[GGA-PBEsol] ScCuSe₂ (P3̄m1): volume of the conventional unit cell (Z = 1) = 74.05 Å³, volume per atom = 18.51 Å³
[r2SCAN+D4] In2Te2BrI (Cm): volume of the conventional unit cell (12 atoms) = 459.6 Å³
[r2SCAN meta-GGA] Fe₆Ge₂P (P6̄2m): volume of the conventional unit cell (9 atoms) = 107.8 Å³
[AM05] L12 AuPd3 (Pm-3m): volume of the conventional unit cell (Z = 1) = 60.24 Å³